r2SCAN+SOC run on V3ReW2P6 (P-31m) finished: unit cell volume (12 atoms) = 164.3 Å³
r²SCAN run on TiRhCo2 (P4/mmm) (remark: doubtful: a missing or small moment may come from starting with too little spin, or none) finished: cell volume = 48.53 Å³, number of atoms in the cell = 4
r²SCAN run on Nb2MoO6 (P3) finished: unit-cell volume (Z = 2) = 204.2 Å³
r²SCAN run on LiBaN (P42/mmc) finished: unit cell volume = 123.5 Å³, number of atoms in the cell = 6
GGA-PBE run on Pb2CGe (R3m) finished: volume of the conventional unit cell (hexagonal axes, Z = 3) = 313.9 Å³
SevenNet-0 (machine-learned potential) run on Pb3Zr2TiO9 (Amm2) finished: cell volume V = 433.6 Å³, number of atoms in the cell = 30, volume per atom = 14.45 Å³
GGA-PBEsol run on TlHCl2 (R-3m) finished: unit cell volume (hexagonal axes) = 378.4 Å³, number of atoms in the cell = 12
SevenNet-l3i5 (machine-learned potential) run on fcc Sr finished: unit cell volume = 219.1 Å³, number of atoms in the cell = 4, volume per atom = 54.79 Å³
rev-vdW-DF2 run on MnPtSeS3 (Pm) (remark: not the ground state; doubtful: it relaxed to a cell whose proportions differ from the given one's by over 8%) finished: unit cell volume = 110.8 Å³, number of formula units Z = 1
GGA-PBEsol run on FePd2Cu (Fmmm) finished: conventional cell volume = 210.6 Å³, number of formula units Z = 4
rVV10 run on Ga2Se5 (C2/m) finished: unit cell volume (Z = 2) = 360.8 Å³
PET-OMat-S (machine-learned potential) run on Ca2IrCuC (P4/mmm) finished: cell volume = 99.47 Å³, number of atoms in the cell = 5